Computed values

the amorphous SiO2/largely crystalline HfO2 stack with an Sn–C oxide layer, 75% Sn and 25% C was studied in r2SCAN (remark: a learned potential made the glass), where its thickness added by the inserted layer equals 3.026 Å and its relative energy per cation (crystalline oxide = 0) equals 0.599 eV.